Simulation summary

## Cd-Mg compound Cd₃Mg (R3̄m, No. 166)
GGA-PBEsol results
cell volume V (hexagonal axes): 253.1 Å³
number of formula units Z: 3

## Ca-Ir-Zn compound Ca₃IrZn₃ (C2/m, No. 12)
r²SCAN results
unit cell volume: 656.0 Å³
number of atoms in the cell: 28

## Ti₂VO₄ (titanium vanadium oxide) (Fdd2, No. 43)
r2SCAN+U results
unit cell volume: 594.7 Å³
number of formula units Z: 8
volume per atom: 10.62 Å³

## CaNi₂Sn₂O₇ (calcium nickel tin oxide) (I4/mmm, No. 139)
SevenNet-0 (machine-learned potential) results
remark: not the ground state
volume of the unit cell (Z = 2): 293.9 Å³

## Sr-In compound SrIn₆ (P4/nbm, No. 125)
r2SCAN+rVV10 results
conventional cell volume (14 atoms): 387.5 Å³

## AlGa₃P₂Sb₂ (Pm, No. 6)
GGA-PBEsol results
volume of the conventional unit cell: 192.4 Å³
number of atoms in the cell: 8

## MgZnAl₄O₈ (magnesium zinc aluminum oxide) (F4̄3m, No. 216)
MACE-MPA-0+D3(BJ) (machine-learned potential) results
unit cell volume (56 atoms): 534.6 Å³

## BiInSn2Te4 (I-4m2)
r2SCAN+rVV10 results
volume of the conventional unit cell: 508.3 Å³
number of formula units Z: 2
volume per atom: 31.77 Å³

## Hf4TiC5 (I4/m)
r²SCAN results
unit cell volume (20 atoms): 241.2 Å³

## CaFeGe2O6 (C2/c)
GGA-PBEsol results
volume of the unit cell: 473.4 Å³
number of atoms in the cell: 40

## BSF (P2₁/m, No. 11)
rVV10 results
unit cell volume (Z = 2): 89.60 Å³

## Ge (C2/m)
HSE results
cell volume V (2 atoms): 38.42 Å³

## Ba₂GdZrO₆ (barium gadolinium zirconium oxide) (C2/m, No. 12)
r²SCAN results
unit-cell volume (Z = 2): 318.4 Å³

## Na₂CdGe₂Se₆ (Cc, No. 9)
vdW-DF-cx results
unit cell volume: 1203 Å³
number of atoms in the cell: 44
volume per atom: 27.34 Å³

## MgInF₅ (magnesium indium fluoride) (Immm, No. 71)
r²SCAN results
unit cell volume (14 atoms): 190.0 Å³

## ErZnAsO (R3̄m, No. 166)
GGA-PBEsol results
unit cell volume (hexagonal axes, 24 atoms): 408.1 Å³

## EuHfF7 (P21/m)
r2SCAN+rVV10 results
unit cell volume: 287.5 Å³
number of atoms in the cell: 18

## LiVS₂ (lithium vanadium sulfide) (C2/m, No. 12)
GGA-PBEsol results
volume of the unit cell: 115.6 Å³
number of atoms in the cell: 8
volume per atom: 14.45 Å³

## CuHgSBr (Pmma, No. 51)
HSE06+D3 results
cell volume (16 atoms): 372.6 Å³
volume per atom: 23.29 Å³

## Hf₃NbCN₃ (Immm, No. 71)
r²SCAN results
unit-cell volume: 185.3 Å³
number of formula units Z: 2

## Pb₇SnSe₈ (lead tin selenide) (Fm3̄m, No. 225)
rSCAN results
cell volume V (64 atoms): 1855 Å³
volume per atom: 28.99 Å³

## C₂₈H₂₄N₂O₄Te₄ (P1̄, No. 2)
HSE06+D3 results
volume of the conventional unit cell (62 atoms): 729.5 Å³
volume per atom: 11.77 Å³

## LiOsCl6 (R-3)
BEEF-vdW results
volume of the conventional unit cell (hexagonal axes, 24 atoms): 588.7 Å³

## Tm2GaSi (P21/m)
r²SCAN results
cell volume V (Z = 2): 172.3 Å³
volume per atom: 21.54 Å³

## SrTa₂O₆ (strontium tantalum oxide) (Pnma, No. 62)
r2SCAN0 results
cell volume V (Z = 4): 468.0 Å³

## Zr-W-Cd compound Zr₂WCd₂ (I4/mmm, No. 139)
r²SCAN results
unit-cell volume (10 atoms): 205.8 Å³
volume per atom: 20.58 Å³

## WMo2 (Fmmm)
CHGNet 0.3.0 (machine-learned potential) results
cell volume (12 atoms): 192.6 Å³

## Cd₃ZnS₂Se₂ (P3m1, No. 156)
MACE-MPA-0 (machine-learned potential) results
volume of the conventional unit cell: 212.6 Å³
number of formula units Z: 1

## Cs₃Au₃Sb₂ (cesium gold antimonide) (Cmce, No. 64)
r²SCAN results
volume of the conventional unit cell: 1287 Å³
number of formula units Z: 4
volume per atom: 40.23 Å³

## In₄SbP₃ (P4̄3m, No. 215)
GGA-PBEsol results
cell volume: 220.4 Å³
number of formula units Z: 1

## Gd₁₄Sn₃As₁₂ (gadolinium tin arsenide) (R3, No. 146)
PBE+U results
volume of the unit cell (hexagonal axes, Z = 3): 2205 Å³
volume per atom: 25.35 Å³

## Lu₂SbBi (R3̄m, No. 166)
SOGGA results
unit cell volume (hexagonal axes): 331.3 Å³
number of formula units Z: 3